Simulation summary

MgLi₂Br₄ (Cmmm, #65), [100], [001] shear strain component = +2.25% / rVV10 / wavenumber of the lowest-lying optical phonon at the Brillouin zone centre (negative if imaginary) 67.96 cm^-1
SnSi₃ (Cm, #8), (001) biaxial strain, ε = +3% / r²SCAN / wavenumber of the lowest-lying optical phonon at the Brillouin zone centre (negative if imaginary) 66.97 cm^-1
SnPdScMg (F4̄3m, #216) / GGA-PBEsol / wavenumber of the lowest-lying optical phonon at the Brillouin zone centre (negative if imaginary) 45.42 cm^-1
HgSe (P3₂21, #154) / HSE / wavenumber of the lowest-lying optical phonon at the Brillouin zone centre (negative if imaginary) 28.83 cm^-1
AlScN₂ (P4/nmm, #129), under 1.5 GPa pressure / GGA-PBEsol / wavenumber of the lowest-lying optical phonon at the Brillouin zone centre (negative if imaginary) 174.5 cm^-1
NbHfN₂ (P6₃/mmc, #194) / PET-MAD-S 1.6 (machine-learned potential) / wavenumber of the lowest-lying optical phonon at the Brillouin zone centre (negative if imaginary) 80.29 cm^-1
Cs2WO2S2 (C2/c), -2.25% biaxial strain in the (001) plane, other dimensions held / GGA-PBEsol / wavenumber of the lowest-lying optical phonon at the Brillouin zone centre (negative if imaginary) 23.93 cm^-1 / mean clamped-ion dielectric constant 3.479 / isotropically averaged refractive index n(λ → ∞) 1.865
GaZn₂Ca₃ (P4/mmm, #123) / r²SCAN / wavenumber of the lowest-lying optical phonon at the Brillouin zone centre (negative if imaginary) 84.84 cm^-1
CsCaP (P4/nmm) / r2SCAN+D4 / wavenumber of the lowest-lying optical phonon at the Brillouin zone centre (negative if imaginary) 50.60 cm^-1 / mean clamped-ion dielectric constant 5.259 / isotropically averaged refractive index n(λ → ∞) 2.293 / signed birefringence (n_ε − n_ω) -0.041
ZnSrMgN₂ (I4mm, #107) / GGA-PBEsol / wavenumber of the lowest-lying optical phonon at the Brillouin zone centre (negative if imaginary) -183.1 cm^-1
HgAuBi2As2 (Pm) / r²SCAN (remark: doubtful: this method may have relaxed the cell to another structure than the given one) / wavenumber of the lowest-lying optical phonon at the Brillouin zone centre (negative if imaginary) 33.30 cm^-1
Rb₂TeCl₄I₂ (I4/m, #87) / PET-OMat-S (machine-learned potential) / wavenumber of the lowest-lying optical phonon at the Brillouin zone centre (negative if imaginary) 26.72 cm^-1
PdK₂Se₂ (Immm, #71) / r²SCAN / wavenumber of the lowest-lying optical phonon at the Brillouin zone centre (negative if imaginary) 67.04 cm^-1
VCa₂AsO₇ (Cm, #8), uniaxially strained by +1% along [100] / r2SCAN+D3(BJ) / wavenumber of the lowest-lying optical phonon at the Brillouin zone centre (negative if imaginary) 107.4 cm^-1 / mean clamped-ion dielectric constant 3.169 / isotropically averaged refractive index n(λ → ∞) 1.780
CrWNb₄ (P4/mmm, #123) / HSE / wavenumber of the lowest-lying optical phonon at the Brillouin zone centre (negative if imaginary) 41.76 cm^-1
PdNbS₂ (R3̄m, #166) / GGA-PBEsol / wavenumber of the lowest-lying optical phonon at the Brillouin zone centre (negative if imaginary) 88.01 cm^-1 / phonon contribution to the basal-plane electrical resistivity at room temperature 33.27 μΩ-cm / c-axis electron-phonon resistivity at room temperature 119.4 μΩ-cm / EPC constant λ 0.473 / electron mean free path λ (300 K) 5.372 nm
Co₄MoTi₅ (P4/mmm, #123), (110) biaxial strain, ε = -1.5% / MACE-MPA-0 (machine-learned potential) / wavenumber of the lowest-lying optical phonon at the Brillouin zone centre (negative if imaginary) 53.27 cm^-1
Rh₂Ta (Cmcm, #63), (010) biaxial strain, ε = -3.6% / GGA-PBEsol / wavenumber of the lowest-lying optical phonon at the Brillouin zone centre (negative if imaginary) 94.68 cm^-1
Ge₃Pb₂C₃ (Fmm2, #42) / GGA-PBEsol / wavenumber of the lowest-lying optical phonon at the Brillouin zone centre (negative if imaginary) 72.55 cm^-1
BaRh2P2 (I4/mmm) / HISS / wavenumber of the lowest-lying optical phonon at the Brillouin zone centre (negative if imaginary) 83.98 cm^-1
GaSc₃AlN₅ (R3m, #160) / GGA-PBEsol / wavenumber of the lowest-lying optical phonon at the Brillouin zone centre (negative if imaginary) 103.9 cm^-1 / lattice thermal conductivity perpendicular to the c axis at room temperature 9.199 W m⁻¹ K⁻¹
AlPdTe₄ (C2/m, #12), (001) biaxial strain, ε = -2.4% / PET-OMAD-S (machine-learned potential) / wavenumber of the lowest-lying optical phonon at the Brillouin zone centre (negative if imaginary) 55.67 cm^-1
RhFr₂F₅ (P4/mmm, #123), (001) biaxial strain, ε = -3% / r²SCAN / wavenumber of the lowest-lying optical phonon at the Brillouin zone centre (negative if imaginary) 47.62 cm^-1
BeHgSn2As4 (I-42m) / r²SCAN / wavenumber of the lowest-lying optical phonon at the Brillouin zone centre (negative if imaginary) 46.22 cm^-1
Sc₂GeTe (P6₃/mmc, #194), uniaxial ε_[112̄0] = +3.6%, ε_⊥ = 0 / GGA-PBEsol / wavenumber of the lowest-lying optical phonon at the Brillouin zone centre (negative if imaginary) 74.23 cm^-1
Pb₅S₂Te₃ (C2/m, #12) / GGA-PBEsol (remark: doubtful: it relaxed to a cell whose proportions differ from the given one's by over 8%) / wavenumber of the lowest-lying optical phonon at the Brillouin zone centre (negative if imaginary) 30.89 cm^-1
YNiAs (P63/mmc) / GGA-PBEsol / wavenumber of the lowest-lying optical phonon at the Brillouin zone centre (negative if imaginary) 66.96 cm^-1
half-Heusler RuTaSb / GGA-PBEsol / wavenumber of the lowest-lying optical phonon at the Brillouin zone centre (negative if imaginary) 163.2 cm^-1 / average lattice thermal conductivity at room temperature 22.44 W m⁻¹ K⁻¹ / mean κ_lat of the monoisotopic crystal at room temperature 22.77 W m⁻¹ K⁻¹
La4GeTeSe2 (I4/mmm) / SevenNet-0 (machine-learned potential) / wavenumber of the lowest-lying optical phonon at the Brillouin zone centre (negative if imaginary) 34.44 cm^-1
Zn4SeSPo2 (I-4), +3% uniaxial strain along [110] / GGA-PBEsol / wavenumber of the lowest-lying optical phonon at the Brillouin zone centre (negative if imaginary) 49.30 cm^-1
NiCuCa₂Ge₂ (P4̄m2, #115) / HISS / wavenumber of the lowest-lying optical phonon at the Brillouin zone centre (negative if imaginary) 62.92 cm^-1
Cs2LiInCl6 (P-3m1), +1.5% uniaxial strain along [1-100] / vdW-DF-cx / wavenumber of the lowest-lying optical phonon at the Brillouin zone centre (negative if imaginary) 41.01 cm^-1